- B1 AgBr (001), 14.2 Å film: DFT-LDA surface IP 5.72 eV; vs measured: AgBr (Fm-3m): surface ionisation energy = 6 eV (p-type)
- half-Heusler HfRhSb (100), top layer a half-occupied layer of Rh, then HfSb, from the bulk band edges: r2SCAN meta-GGA surface IP 4.28 eV
- Tl4SnS4 (001) [C2/m]: r2SCAN+rVV10 surface IP 4.53 eV
- orthorhombic MgSiN2 (110) [Pna21], top layer MgN, then Mg, from the bulk band edges: HSE06 hybrid DFT surface IP 5.64 eV